With r2SCAN+rVV10, we obtain for barium zirconium sulfide in C2/m, No. 12 an effective mass of electrons at an angle of 13° to the normal of the ab plane of 0.23 m0, a b-axis electron effective mass of 0.29 m0 and a me* at 13° from a of 0.62 m0.
Calculations on Cd3(AsO4)2 in P21/c with r2SCAN meta-GGA yield a conduction-band effective mass at 18° from the c axis of 0.31 m0, a b-axis electron effective mass of 0.32 m0 and a conduction-band effective mass 18° off the bc-plane normal of 0.34 m0.
Calculations on Cs3Ac2US6 in C2/m, No. 12 with r2SCAN+rVV10 yield an electron mass parallel to the a-axis of 0.49 m0, a b-axis electron effective mass of 0.52 m0 and an out-of-plane (⊥ ab) electron effective mass m* of 0.60 m0.
With r2SCAN+rVV10, we obtain for K2NaIBr6 in P-1 an electron effective mass me* at 12° to [110] of 0.87 m0, an electron effective mass me* at 8° to [1−1−1] of 5.3 m0 and a conduction-band effective mass 25° off the bc-plane normal of 27 m0.
With r2SCAN meta-GGA, we obtain for LaInWO6 in P-31c an effective mass of conduction electrons within the a–b plane of 0.64 m0 and an effective electron mass in the c direction of 2.9 m0.
Calculations on Na3Sc3CrO8 in R-3m with r2SCAN+U yield an effective mass of conduction electrons within the a–b plane of 13 m0 and an effective electron mass in the c direction of 34 m0.
With r2SCAN meta-GGA, we obtain for LaGaO2S in P4mm, No. 99 an effective mass of conduction electrons within the a–b plane of 0.28 m0 and an effective electron mass in the c direction of 0.21 m0.
Calculations on Rb5AuI4 in I4/mmm, No. 139 with r2SCAN+rVV10 yield an effective mass of conduction electrons within the a–b plane of 0.41 m0.